First-principles data

[PET-OMAD-S (machine-learned potential)] ScAgO2 [P63/mmc, no. 194], -0.5% (0001) biaxial strain: V/N = 13 Å³ per atom